Computed values

We ran EAM (force field) on CoNi3Pd4 intermetallic [R-3m, rhombohedral] and found that its unit cell volume (hexagonal axes) is 316.9 Å³ and its number of formula units Z is 3.
When TaFePtPd intermetallic [I-4m2, tetragonal] is calculated with EAM (force field) (remark: doubtful: it relaxed to a cell whose proportions differ from the given one's by over 8%), the unit cell volume (8 atoms) is 116.8 Å³.
When CaGa2 intermetallic [P63/mmc, hexagonal] is calculated with PET-OMat-S (machine-learned potential), the unit cell volume is 129.4 Å³ and the number of formula units Z is 2.
When Ag2Pd2SnSb [P4mm] is calculated with r2SCAN+rVV10, the conventional cell volume is 111.4 Å³, the number of atoms in the cell is 6 and the volume per atom is 18.56 Å³.
When NaLiScSbS4 [P2/m] is calculated with DFT (r2SCAN), the unit cell volume is 162.7 Å³, the number of atoms in the cell is 8 and the volume per atom is 20.34 Å³.
We ran r2SCAN+rVV10 on WOBr2I2 [P1] and found that its volume of the conventional unit cell (12 atoms) is 347.4 Å³.
When BaPbHgF6 (barium lead mercury fluoride) [P-6, hexagonal] is calculated with PBE0, the unit cell volume (9 atoms) is 137.5 Å³ and the volume per atom is 15.28 Å³.
We ran PBEsol+SOC on MgCdTe2 (magnesium cadmium telluride) [P4/mmm, tetragonal] and found that its volume of the unit cell is 106.1 Å³ and its number of formula units Z is 1.
When CoAuIn2 intermetallic [Cmmm, orthorhombic] is calculated with DFT-PBEsol, the cell volume (24 atoms) is 473.1 Å³ and the volume per atom is 19.71 Å³.
When Ti4TaAl5 intermetallic [P4/mmm, tetragonal] is calculated with SCAN, the volume of the conventional unit cell (Z = 1) is 160.1 Å³.
When anhydrous calcium sulfate [F-43m, cubic] is calculated with MACE-MPA-0+D3(BJ) (machine-learned potential), the unit cell volume is 610.3 Å³ and the number of atoms in the cell is 24.
When antimony(III) iodide [P-31m, trigonal] is calculated with r2SCAN+rVV10, the volume of the conventional unit cell is 330.6 Å³ and the number of formula units Z is 2.
When MoCr3Al2C2 [P3m1] is calculated with DFT-PBEsol, the volume of the unit cell (8 atoms) is 91.05 Å³.
We ran PET-OMAD-S (machine-learned potential) on Ca4Cu2PbBi intermetallic [R-3m, rhombohedral] and found that its conventional cell volume (hexagonal axes, Z = 3) is 608.1 Å³.
We ran r2SCAN+D3(BJ)-ATM on Na9Ta2VTe12 (sodium tantalum vanadium telluride) [P3m1, trigonal] and found that its cell volume V (Z = 1) is 744.5 Å³ and its volume per atom is 31.02 Å³.
When H4AsF [Cmc21, orthorhombic] is calculated with PBE+D3(BJ), the conventional cell volume (Z = 4) is 611.2 Å³.